{"formula": "ZnAl2", "sg": "P-3m1", "xc": "PBEsol", "remark": "doubtful: the k-mesh, or the interpolation on it, may be too coarse", "unit cell volume [Å³]": 46.85, "number of atoms in the cell": 3}
{"formula": "zinc-blende BP", "sg": "F-43m", "xc": "LDA", "unit-cell volume [Å³]": 91.05, "number of atoms in the cell": 8, "volume per atom [Å³]": 11.38}
{"formula": "Sn3C3Pb2", "sg": "R3m", "xc": "PET-MAD-S 1.6 (machine-learned potential)", "unit-cell volume (hexagonal axes, 24 atoms) [Å³]": 534.9, "volume per atom [Å³]": 22.29}
{"formula": "NaZrAsCl", "sg": "P4/mmm", "xc": "r2SCAN+rVV10", "conventional cell volume (Z = 1) [Å³]": 82.40, "volume per atom [Å³]": 20.60}
{"formula": "ordered LuIn1.5Ga1.5N4", "sg": "P3m1", "xc": "Hartree-Fock", "unit-cell volume (16 atoms) [Å³]": 232.7, "volume per atom [Å³]": 14.54}
{"formula": "KTlS2", "sg": "P-6m2", "xc": "PBEsol", "conventional cell volume [Å³]": 114.7, "number of atoms in the cell": 4}
{"formula": "LaTe2", "sg": "P63/mmc", "xc": "r2SCAN+D3(BJ)", "cell volume V (6 atoms) [Å³]": 226.4}
{"formula": "Mg3Rh2Ir", "sg": "Cmmm", "xc": "LDA", "unit cell volume (12 atoms) [Å³]": 172.0}